First-principles data

| formula | symmetry | system | method | remark | result |
|---|---|---|---|---|---|
| Ru2HfSc | Fm-3m, No. 225 | - | DFT-r2SCAN | - | ρ_calc 10.71 g/cm³; E_hull (compound itself excluded from the hull) -7 meV per atom; cohesive energy per atom 6.51 eV per atom; density of states at the Fermi level 0.43 per eV per atom |
| Fr2LiYI6 | Fm-3m | - | r2SCAN+rVV10 | - | mean Fr Bader volume 46.1 Å^3; mean Li Bader volume 4.2 Å^3; mean Y Bader volume 15.6 Å^3; mean I Bader volume 51.6 Å^3 |
| BiHgNa | Pnma, No. 62 | (013) slab | r2SCAN+rVV10 | perhaps lowered by a distortion | E_surf 0.36 J m-2 |
| CoNi3F8 | C222, No. 21 | - | DFT-HSE06 | - | calculated E_gap 5.01 eV |
| Pb3RaBr8 | Pm-3m, No. 221 | - | r2SCAN+rVV10 | - | ⟨q_Bader⟩(Ra) 1.59 e; ⟨q_Bader⟩(Pb) 1.27 e; ⟨q_Bader⟩(Br) -0.68 e |
| Ni2Si deposited on Si(111), with segregated Pt | - | - | r2SCAN with HSE06 band edges | this method failed its lab check | barrier height Φ_Bn 0.36 eV; barrier height Φ_Bp 0.76 eV |
| NbAg2RbCl8 | P-1, No. 2 | - | r2SCAN+rVV10 | - | mean energy of the filled chlorine 3p states measured from the valence band edge -3.37 eV |
| amorphous germanium-silicon-tellurium (32 at.% Ge, 18 at.% Si and 50 at.% Te) | - | - | r2SCAN with HSE06's shift | a learned potential made the glass; this method failed a lab check: Tauc gap, between like materials | calculated Tauc gap 0.734 eV |
| W2Bi3SbO12 | P1, No. 1 | - | DFT-r2SCAN | - | m_h* (7° from a*) 2.2 mₑ; hole effective mass at 7° from the b axis 4.5 mₑ; hole effective mass at 2° from the normal to the ab plane 19 mₑ |
| Ni3K2S4 | Fddd, No. 70 | - | r2SCAN shifted to the HSE06 gap | - | calculated absorption edge offset above E_g 0.36 eV; direct absorption onset at α = 10 μm⁻¹ 2.84 eV; α at 589 nm (direct transitions only) 0.00 per μm; theoretical maximum power conversion efficiency of a 0.5 μm thick solar cell from direct absorption 9.9 % |
| Co2LaAs2 | I4/mmm, No. 139 | - | DFT-r2SCAN | - | bulk elastic modulus 101 GPa |
| Ta3SeI4Br3 | P3m1, No. 156 | - | r2SCAN+rVV10 | - | mean Ta Bader volume 14.9 Å^3; mean Se Bader volume 28.5 Å^3; mean I Bader volume 37.8 Å^3; mean Br Bader volume 31.0 Å^3 |